DFT results

AlCuMg [I4mm, tetragonal] | DFT-r2SCAN | unit cell volume (6 atoms) 93.86 Å³
Al<sub>8</sub>Cr<sub>4</sub>Nb [I4/mmm, tetragonal] | DFT-r2SCAN | unit cell volume (26 atoms) 390.5 Å³
tetragonal triuranium silicide | r2SCAN+rVV10 | volume of the conventional unit cell (Z = 4) 299.0 Å³ | volume per atom 18.68 Å³
alpha-lead fluoride [Pnma, orthorhombic] | PET-OMAD-S (machine-learned potential) | volume of the unit cell 189.2 Å³ | number of formula units Z 4
tetragonal LaVO4 [I41/amd] | DFT-r2SCAN | unit cell volume (Z = 4) 364.7 Å³
X2-yttrium orthosilicate | DFT-r2SCAN | conventional cell volume 858.6 Å³ | number of formula units Z 8
Al<sub>2</sub>O<sub>5</sub>SSi<sub>2</sub> [Cm, monoclinic] | DFT-HSE06 | unit-cell volume 234.7 Å³ | number of atoms in the cell 20 | volume per atom 11.74 Å³
PdPtGeSi [Pmn21] | DFT-PBEsol | volume of the conventional unit cell 122.8 Å³ | number of formula units Z 2
WMoGeSi3 [P4mm] | DFT-PBEsol | unit cell volume 82.29 Å³ | number of formula units Z 1
MgHgSn2O6 [R3] | MS1 | cell volume V (hexagonal axes) 374.5 Å³ | number of formula units Z 3
zinc orthostannate (Zn<sub>2</sub>SnO<sub>4</sub>) [P4<sub>1</sub>22, tetragonal] | DFT-r2SCAN | conventional cell volume 324.2 Å³ | number of atoms in the cell 28
Dy<sub>4</sub>Ga<sub>12</sub>Tc [Im-3m, cubic] | DFT-r2SCAN | volume of the unit cell 628.0 Å³ | number of atoms in the cell 34
As<sub>4</sub>CdGa<sub>2</sub>Sn [I-42m, tetragonal] | DFT-HSE06 | unit cell volume 408.8 Å³ | number of atoms in the cell 16 | volume per atom 25.55 Å³
CoAu2O5 [P-1] | DFT-r2SCAN | unit cell volume (32 atoms) 454.4 Å³ | volume per atom 14.20 Å³
TaPt3 [P21/m] | optB88-vdW | unit cell volume 255.4 Å³ | number of atoms in the cell 16
ordered Cd<sub>0.375</sub>Zn<sub>0.625</sub>S<sub>0.5</sub>Se<sub>0.5</sub> [P3m1, trigonal] | Stillinger-Weber (force field) | volume of the unit cell (16 atoms) 368.4 Å³
CuZr [Cm, monoclinic] | EAM (force field) (remark: doubtful: it relaxed to a cell whose proportions differ from the given one's by over 8%) | volume of the conventional unit cell 291.0 Å³ | number of atoms in the cell 16
S<sub>4</sub>V<sub>5</sub> [I4/m, tetragonal] | DFT-r2SCAN | unit cell volume 252.6 Å³ | number of atoms in the cell 18
B<sub>6</sub>HfY<sub>2</sub> [R-3m, rhombohedral] | DFT-PBEsol | unit-cell volume (hexagonal axes) 298.7 Å³ | number of atoms in the cell 27 | volume per atom 11.06 Å³
CaCuFTe [P4/nmm, tetragonal] | DFT-r2SCAN | conventional cell volume 150.5 Å³ | number of atoms in the cell 8
AlCuSSe [Cc, monoclinic] | PET-OMat-S (machine-learned potential) | volume of the conventional unit cell (16 atoms) 325.2 Å³
GeTc<sub>2</sub>W [Fm-3m, cubic] | DFT-r2SCAN | conventional cell volume (Z = 4) 231.5 Å³ | volume per atom 14.47 Å³
IrO<sub>5</sub>Y<sub>2</sub> [P2<sub>1</sub>/c, monoclinic] | DFT-r2SCAN | unit cell volume 401.9 Å³ | number of formula units Z 4 | volume per atom 12.56 Å³
AuClS<sub>2</sub> [C222<sub>1</sub>, orthorhombic] | PET-OMat-S+D3(BJ) (machine-learned potential) | unit-cell volume (16 atoms) 389.7 Å³
GaV<sub>8</sub> [I4/mmm, tetragonal] | DFT-r2SCAN | unit cell volume 244.3 Å³ | number of formula units Z 2
half-Heusler LuNiSb [F-43m] | PET-OMAD-S (machine-learned potential) | conventional cell volume 238.6 Å³ | number of atoms in the cell 12 | volume per atom 19.89 Å³
B11 AuTi [P4/nmm, tetragonal] | DFT-r2SCAN | unit cell volume 67.32 Å³ | number of atoms in the cell 4
Ru<sub>7</sub>Sn<sub>3</sub>Ti<sub>5</sub> [P3m1, trigonal] | DFT-r2SCAN | unit cell volume (15 atoms) 230.2 Å³
ditantalum silicide (Ta<sub>2</sub>Si) [I4/mcm, tetragonal] | rMS-RPBEl | cell volume V 191.8 Å³ | number of formula units Z 4
AgAlCd<sub>2</sub>Te<sub>4</sub> [I-42m, tetragonal] | r2SCAN+D3(BJ)-ATM | unit-cell volume (16 atoms) 519.6 Å³ | volume per atom 32.48 Å³
BiLi<sub>2</sub>Mg [P4/mmm, tetragonal] | PBE+D3(BJ) | unit cell volume (4 atoms) 79.26 Å³
K<sub>2</sub>Li<sub>2</sub>SnTe<sub>4</sub> [Ibam, orthorhombic] | r2SCAN+rVV10 | cell volume 1191 Å³ | number of formula units Z 4